DFT results

Calculations on SrLa2TiN4 (space group Cmcm) with r2SCAN meta-GGA yield a rigidity modulus of 41.2 GPa, an elastic modulus of 109 GPa, a negative ratio of transverse to axial strain of 0.32, a ρ_calc of 5.50 g/cm^3, a B of 100 GPa and a universal anisotropy of 1.2.

With r2SCAN meta-GGA, we obtain for Fe2Co5Ni5 (space group No. 12) a rigidity modulus of 86 GPa and an elastic modulus of 226 GPa.

Calculations on SrPdSn (space group No. 62) with r2SCAN meta-GGA yield a rigidity modulus of 24.2 GPa, an elastic modulus of 64.4 GPa, a negative ratio of transverse to axial strain of 0.33, a ρ_calc of 6.98 g/cm^3, a B of 62.9 GPa and a universal anisotropy of 0.80.

Calculations on PdCu9Au2 (space group No. 123) with r2SCAN meta-GGA yield a rigidity modulus of 60.8 GPa, an elastic modulus of 163 GPa, a negative ratio of transverse to axial strain of 0.34, a ρ_calc of 11.6 g/cm^3, a B of 165 GPa and a universal anisotropy of 1.0.